ScMnNiRh (space group Pmmm) by optPBE-vdW -> unit cell volume (Z = 1) 59.17 Å³, volume per atom 14.79 Å³
Sc2Co2Ni15 (space group R-3m) by r2SCAN -> unit cell volume (hexagonal axes) 673.7 Å³, number of atoms in the cell 57
orthorhombic Ti3VRh2 (space group Cmmm, orthorhombic) by r2SCAN -> cell volume V 176.3 Å³, number of atoms in the cell 12
orthorhombic CaZn2Ga2 (space group Fmmm, orthorhombic) by HSE06 -> volume of the unit cell 386.9 Å³, number of formula units Z 4
orthorhombic Hf2WPd (space group Cmmm, orthorhombic) by SOGGA -> cell volume V (8 atoms) 140.6 Å³
AgZn15Sn16Sb32 (space group P-4) by PBEsol -> unit cell volume (64 atoms) 1988 Å³
tetragonal SrLa2Se2F4 (space group I4/mmm, tetragonal) by PBEsol -> cell volume V (18 atoms) 334.7 Å³
triclinic C3H5N9 (space group P-1, triclinic) by PET-MAD-S 1.6+D3(BJ) (machine-learned potential) -> unit-cell volume 327.7 Å³, number of atoms in the cell 34
orthorhombic Hf2TaCoSi4 (space group Pmm2, orthorhombic) by PBEsol -> volume of the conventional unit cell (8 atoms) 121.4 Å³, volume per atom 15.18 Å³
BaMo2As2 (space group Cm) by r2SCAN+rVV10 -> cell volume (Z = 6) 783.9 Å³, volume per atom 26.13 Å³
tetragonal Ca3AsClBr2 (space group P4/mmm, tetragonal) by r2SCAN -> unit cell volume (Z = 1) 202.4 Å³
rhombohedral In7P2AsSb4 (space group R3m, rhombohedral) by r2SCAN -> unit cell volume (hexagonal axes, Z = 3) 1322 Å³, volume per atom 31.47 Å³
zinc-blende magnesium sulfide by PBEsol+D3(BJ) -> unit cell volume (Z = 4) 180.1 Å³
CsAg3Se2 (space group C2/m) by r2SCAN -> cell volume V (Z = 4) 634.6 Å³
tetragonal Lu2PdAg (space group P4/mmm, tetragonal) by PBEsol -> cell volume V 82.07 Å³, number of formula units Z 1
chalcopyrite lithium indium diselenide by PBE+D3 -> unit cell volume 413.2 Å³, number of formula units Z 4
orthorhombic aluminum tetraoxycarbide (space group Cmc2_1, orthorhombic) by MACE-MPA-0+D3(BJ) (machine-learned potential) -> unit cell volume 444.2 Å³, number of atoms in the cell 36
orthorhombic CaZrO3 (space group Pnma) by MACE-MPA-0 (machine-learned potential) -> unit cell volume (Z = 4) 267.2 Å³
Rb3KTe2 (space group P-4m2) by WC -> volume of the conventional unit cell 293.0 Å³, number of formula units Z 1
tetragonal SrCaF4 (space group I4_1/amd, tetragonal) by r2SCAN -> unit cell volume (24 atoms) 354.7 Å³
trigonal Li2TeI6 (space group P-31m, trigonal) by HSE06+D3 -> cell volume 325.0 Å³, number of atoms in the cell 9
tetragonal MgScBi (space group P4/nmm, tetragonal) by PET-OMat-S (machine-learned potential) -> volume of the unit cell 156.8 Å³, number of atoms in the cell 6
rhombohedral ScBi2InO6 (space group R3, rhombohedral) by MACE-MPA-0 (machine-learned potential) -> cell volume V (hexagonal axes, Z = 3) 438.3 Å³, volume per atom 14.61 Å³
SrPd2Sb (space group Pna21) by r2SCAN -> unit cell volume (Z = 4) 357.0 Å³, volume per atom 22.31 Å³
tungsten by RPBE -> volume of the unit cell 32.63 Å³, number of atoms in the cell 2
tetradymite-type Bi2Te2Se (space group R-3m, rhombohedral) by r2SCAN+D4 -> conventional cell volume (hexagonal axes, Z = 3) 501.1 Å³
triclinic NaAs3O4Cl2 (space group P1, triclinic) by r2SCAN+rVV10 -> unit-cell volume (10 atoms) 166.5 Å³
hexagonal Y3Mg3IrPtCu (space group P-6, hexagonal) by r2SCAN -> unit cell volume 188.1 Å³, number of atoms in the cell 9
tetragonal Co3Pt4Cu (space group P4/mmm, tetragonal) by r2SCAN -> unit-cell volume 107.0 Å³, number of atoms in the cell 8
Ge3VCl9 (space group Cc) by r2SCAN+U+rVV10 -> unit cell volume 1374 Å³, number of atoms in the cell 52, volume per atom 26.43 Å³
Pb4O2TeSe (space group Amm2) by PBEsol -> unit cell volume 407.1 Å³, number of atoms in the cell 16
monoclinic Mg3Al3Cd (space group Cm, monoclinic) by PET-OMat-S (machine-learned potential) -> conventional cell volume (14 atoms) 278.4 Å³